Computed values

- (0001) Sc4Ba3O9 surface [R-3m, no. 166], Sc termination above 3 O: r2SCAN energy of the lowest unoccupied surface state below the CBM 2.45 eV, isotropic part of the surface stress tensor (positive for tension) -2.7 N/m
- (100) WCu2O5 surface [C2/m, no. 12], 2 O termination above Cu: r2SCAN energy of the lowest unoccupied surface state below the CBM 0.52 eV, isotropic part of the surface stress tensor (positive for tension) 1.8 N/m
- (11-1) C3H12Li2N6O7S surface [C2/c, no. 15], H3O termination above Li: r2SCAN+rVV10 energy of the lowest unoccupied surface state below the CBM 0.12 eV, isotropic part of the surface stress tensor (positive for tension) -0.1 N/m
- (11-20) α-AlLi3H6 surface, half a layer of Li termination above 2 H: r2SCAN energy of the lowest unoccupied surface state below the CBM 0.41 eV, isotropic part of the surface stress tensor (positive for tension) -0.1 N/m